DFT results

r²SCAN+rVV10 gives Pm-3m LuMg(110) on P-4m2 Si3Ge(112) [diamond structure (110)] a minimum atom–atom distance between film and substrate of 2.72 Å and an interface dipole of -1.02 eV. r²SCAN+rVV10 predicts that TaN(10$\bar{1}$0) [P$\bar{6}$m2]/Al$_2$O$_3$(100) [C2/m], fit 2 has a minimum atom–atom distance between film and substrate of 1.94 Å and an interface dipole of 0.745 eV. r²SCAN+rVV10 gives CrB(010) [Cmcm]/GaAs(100) [F$\bar{4}$3m] a minimum atom–atom distance between film and substrate of 2.20 Å and an interface dipole of -1.31 eV. r²SCAN+rVV10 gives PtSn(10$\bar{1}$1) [P6$_3$/mmc]/AlSb(110) [F$\bar{4}$3m] a minimum atom–atom distance between film and substrate of 2.42 Å and an interface dipole of 0.34 eV. r²SCAN+rVV10 gives Cu(100) [Fm$\bar{3}$m]/InGaP$_2$(001) [P$\bar{4}$m2] [zincblende (100)] a minimum atom–atom distance between film and substrate of 2.28 Å and an interface dipole of -0.01 eV. r²SCAN+rVV10 predicts that Ni$_2$Si(100) [Pnma]/SrSiO$_3$(11$\bar{1}$) [C2/c] has a minimum atom–atom distance between film and substrate of 1.85 Å and an interface dipole of 0.824 eV. r²SCAN+rVV10 gives In(101) [I4/mmm]/Lu$_2$O$_3$(110) [Ia$\bar{3}$], fit 2 a minimum atom–atom distance between film and substrate of 2.29 Å and an interface dipole of 1.89 eV. r²SCAN+rVV10 predicts that GaAs(110) [F$\bar{4}$3m]/Au$_2$O$_3$(110) [Fdd2] has a minimum atom–atom distance between film and substrate of 1.82 Å. r²SCAN+rVV10 gives SmSF(001) [P4/nmm]/Si(100) [Fd$\bar{3}$m], fit 2 a minimum atom–atom distance between film and substrate of 2.27 Å and an interface dipole of -0.0440 eV. r²SCAN+rVV10 predicts that SiO$_2$(10$\bar{1}$0) [P3$_2$21]/LaFeO$_3$(110) [Pnma] has a minimum atom–atom distance between film and substrate of 1.64 Å. r²SCAN+rVV10 gives LaCd(100) [Pm$\bar{3}$m]/PbSe(100) [Fm$\bar{3}$m] a minimum atom–atom distance between film and substrate of 2.86 Å. r²SCAN+rVV10 predicts that Ni$_2$Si(100) [Pnma]/Te(10$\bar{1}$0) [P3$_1$21] has a minimum atom–atom distance between film and substrate of 2.46 Å and an interface dipole of 0.00 eV. r²SCAN+rVV10 predicts that BiFeO$_3$(11$\bar{2}$0) [R3c]/BaMg$_2$Sb$_2$(10$\bar{1}$1) [P$\bar{3}$m1] has a minimum atom–atom distance between film and substrate of 1.93 Å. r²SCAN+rVV10 predicts that SrPd$_2$(100) [Fd$\bar{3}$m]/SrTiO$_3$(100) [Pm$\bar{3}$m] has a minimum atom–atom distance between film and substrate of 2.30 Å and an interface dipole of -0.81 eV. r²SCAN+rVV10 predicts that Al(110) [Fm$\bar{3}$m]/LaYO$_3$(100) [Pnma], fit 2 has a minimum atom–atom distance between film and substrate of 1.79 Å and an interface dipole of 2.01 eV. r²SCAN+rVV10 gives Cu(100) [Fm$\bar{3}$m]/Ga$_2$AsP(100) [P$\bar{4}$m2] [zincblende (110)], fit 2 a minimum atom–atom distance between film and substrate of 2.27 Å and an interface dipole of -0.0654 eV. r²SCAN+rVV10 predicts that P6/mmm YGa2(10-11) on F-43m GaAs(110) has a minimum atom–atom distance between film and substrate of 2.55 Å and an interface dipole of 0.02 eV. r²SCAN+rVV10 predicts that TaO$_2$(100) [P4$_2$/mnm]/BeTe(110) [F$\bar{4}$3m] has a minimum atom–atom distance between film and substrate of 1.56 Å. r²SCAN+rVV10 predicts that I4/mmm TaNi2(001) on Pc Ag2ZnSiS4(010) has a minimum atom–atom distance between film and substrate of 2.20 Å and an interface dipole of 0.20 eV. r²SCAN+rVV10 gives RbCl(110) [Fm$\bar{3}$m]/SrGa$_4$O$_7$(001) [C2/c] a minimum atom–atom distance between film and substrate of 2.28 Å. r²SCAN+rVV10 gives Rb$_2$PtC$_2$(11$\bar{2}$0) [P$\bar{3}$m1]/SiC$_2$N$_4$(111) [Pn$\bar{3}$m] a minimum atom–atom distance between film and substrate of 2.25 Å and an interface dipole of -1.63 eV. r²SCAN+rVV10 gives TaSi$_2$(10$\bar{1}$0) [P6$_4$22]/HgCdO$_2$(100) [C2/m] a minimum atom–atom distance between film and substrate of 1.64 Å and an interface dipole of -0.68 eV. r²SCAN+rVV10 gives Fd-3m MgAl2O4(111) on Pnnm FeP2(001), fit 2 a minimum atom–atom distance between film and substrate of 1.76 Å and an interface dipole of -4.14 eV. r²SCAN+rVV10 predicts that PdP$_2$O$_6$(010) [Pmna]/MgGeP$_2$(001) [I$\bar{4}$2d] has a minimum atom–atom distance between film and substrate of 1.78 Å. r²SCAN+rVV10 predicts that Ta$_2$B(001) [I4/mcm]/CsPbBr$_3$(010) [Pnma] has a minimum atom–atom distance between film and substrate of 2.66 Å and an interface dipole of 0.12 eV. r²SCAN+rVV10 gives La(0001) [P6$_3$/mmc]/MnF$_2$(100) [P4$_2$/mnm] a minimum atom–atom distance between film and substrate of 2.41 Å and an interface dipole of -0.59 eV. r²SCAN+rVV10 predicts that I4/mmm Pt2Si(101) on Fd-3m Ge(111) has a minimum atom–atom distance between film and substrate of 2.42 Å. r²SCAN+rVV10 predicts that Fd-3m YNi2(100) on I41md NbAs(001) has a minimum atom–atom distance between film and substrate of 2.41 Å. r²SCAN+rVV10 gives MgGeP$_2$(001) [I$\bar{4}$2d]/InGaP$_2$(001) [P$\bar{4}$m2] [zincblende (100)] a d$_{min}$ across the interface of 2.34 Å. r²SCAN+rVV10 predicts that Fd-3m LaPt2(100) on I41md NbAs(001) has a minimum atom–atom distance between film and substrate of 2.58 Å. r²SCAN+rVV10 gives TiGe$_2$(111) [Fddd]/Cu$_2$SiS$_3$(010) [Cc] a minimum atom–atom distance between film and substrate of 2.37 Å and an interface dipole of -0.76 eV. r²SCAN+rVV10 predicts that Fd-3m TiW(100) [bcc (100)] on P42/mnm MgTa2O6(100) has a minimum atom–atom distance between film and substrate of 1.90 Å and an interface dipole of -1.46 eV.